Simulation summary

With r2SCAN+rVV10, we obtain for Ti$_2$Ru$_4$NiAl$_3$ (#99) a volume of the unit cell (10 atoms) of 134.3 Å³. Calculations on MgPd14Au (Amm2) with DFT (r2SCAN) yield a volume of the unit cell (Z = 2) of 485.4 Å³ and a volume per atom of 15.17 Å³. Calculations on Cs$_5$P$_2$Br$_2$ (#64) with r2SCAN+rVV10 yield a volume of the unit cell (36 atoms) of 1454 Å³ and a volume per atom of 40.38 Å³. Calculations on Ca$_{12}$Cr$_{11}$TaO$_{48}$ (#21) with r2SCAN+U yield a volume of the unit cell (144 atoms) of 1990 Å³. With DFT (r2SCAN), we obtain for Ga$_4$Al$_3$Sb$_7$ (#160) a volume of the unit cell (hexagonal axes) of 1223 Å³ and a number of formula units Z of 3. With DFT (r2SCAN), we obtain for Ca2Sn3Zn (P1) a volume of the unit cell of 156.9 Å³ and a number of atoms in the cell of 6. Calculations on Hf$_3$Sn$_3$N$_8$ (#166) with PET-OMAD-S (machine-learned potential) yield a volume of the unit cell (hexagonal axes, Z = 3) of 552.5 Å³ and a volume per atom of 13.15 Å³. Calculations on MoSe$_2$ (#136) with hybrid DFT (HSE06) yield a volume of the unit cell (6 atoms) of 124.8 Å³. With PET-OMAD-S (machine-learned potential), we obtain for WC-type VN (#187) a volume of the unit cell (Z = 1) of 16.66 Å³. Calculations on SiGe (#115) with AM05 yield a volume of the unit cell of 172.2 Å³ and a number of atoms in the cell of 8. Calculations on BeZn$_3$Se$_4$ (#6) with DFT (r2SCAN) yield a volume of the unit cell of 170.4 Å³, a number of formula units Z of 1 and a volume per atom of 21.30 Å³. With rev-vdW-DF2, we obtain for TiSeTe (#187) a volume of the unit cell of 146.4 Å³, a number of formula units Z of 2 and a volume per atom of 24.40 Å³. With DFT (r2SCAN), we obtain for HgGeF6 (R-3) a volume of the unit cell (hexagonal axes, 24 atoms) of 321.6 Å³. Calculations on Ni$_3$Ag$_6$Sn$_2$Bi (#156) with HSE03 yield a volume of the unit cell of 210.5 Å³, a number of atoms in the cell of 12 and a volume per atom of 17.54 Å³. Calculations on Sr$_2$NH (#227) with MS2 yield a volume of the unit cell (64 atoms) of 1259 Å³ and a volume per atom of 19.67 Å³. With DFT (r2SCAN), we obtain for HfReTc (#74) a volume of the unit cell of 203.0 Å³, a number of atoms in the cell of 12 and a volume per atom of 16.92 Å³.